Calculated properties

K2Ag2ThS4 (space group No. 12) was studied in r2SCAN (remark: doubtful), where its harmonic mean of the directional hole effective masses equals 0.909 m_0.

Within r2SCAN, LaAgGa3 (space group No. 119) is found to have an average QTAIM charge of La of 1.48 e, an average QTAIM charge of Ag of -0.57 e and an average QTAIM charge of Ga of -0.30 e.

Within r2SCAN, ZnIrAsO6 (space group P-31c) (at 300 K) is found to have a phonon frequency below which 50% of the heat is carried of 66 cm⁻¹ and a phonon frequency below which 90% of the heat is carried of 168 cm⁻¹.

Within r2SCAN, SrMg2AuZn (space group No. 107) is found to have a mean Bader basin volume V_Bader of Sr of 20.6 Å³, a mean Bader basin volume V_Bader of Mg of 9.3 Å³, a mean Bader basin volume V_Bader of Au of 43.1 Å³ and a mean Bader basin volume V_Bader of Zn of 36.6 Å³.

Ni2O(SO4) (space group No. 12) was studied in r2SCAN+U, where its B/G equals 2.15, its longitudinal wave speed cL equals 5.63 km s⁻¹, its speed of sound (transverse waves) equals 3.02 km s⁻¹, its average sound speed v_avg equals 3.37 km s⁻¹, its Debye temperature equals 437 K and its theoretical minimum κL equals 1.2 W/m-K.

Sc2Mn3Si (space group No. 194) was studied in r2SCAN, where its largest local moment equals 3.20 μB, its μ0M equals 0.34 T, its absolute DOS spin polarization at EF equals 8 % and its ferromagnetic stabilization energy relative to the lowest competing magnetic order equals -71 meV per magnetic atom.

C12H16Br4CuN2 (space group No. 2) was studied in r2SCAN+rVV10, where its energy above the ground-state hull equals 140 meV/atom, its E_coh equals 4.45 eV/atom and its ρ equals 2.22 g/cm^3.

ZrMoBN (space group No. 63) was studied in r2SCAN, where its formation energy from the elements equals -1.27 eV/atom.